At the r2SCAN+U level, MgCoF4 (space group I41md) (at T = 300 K) shows a frequency ω at which the normalized cumulative κ_L reaches 50% of 93 cm⁻¹ and a frequency ω at which the normalized cumulative κ_L reaches 90% of 237 cm⁻¹.

At the r²SCAN level, Pd2Hg5 (space group P4/mbm) shows a PDOS(E_F) of palladium 4d orbitals per eV per atom of Pd of 0.37 and a PDOS(E_F) of mercury 5d orbitals per eV per atom of Hg of 0.011.

According to r²SCAN, Y2IrCuC (space group P4/mmm) (remark: metallic, and in good metals electrons carry most of the heat) has a Pugh's ductility index (B/G) of 1.94, a longitudinal speed of sound of 5.15 km s⁻¹, a transverse sound velocity of 2.85 km s⁻¹, an average acoustic velocity of 3.18 km s⁻¹, a characteristic Debye temperature Θ of 356 K and a theoretical minimum κ_L of 0.86 W/(m K).

At the r²SCAN level, Bi4Ta2O11 (space group P-1) shows an atomic volume of 14.6 A^3/atom.